First-principles data

## monoclinic BaAuO₂ in No. 12
a search for surface states (r²SCAN) results
theoretical extent of unoccupied surface states into the band gap: 0.12 eV
theoretical extent of occupied surface states into the band gap: 0.00 eV
theoretical total extent of surface states into the band gap: 0.12 eV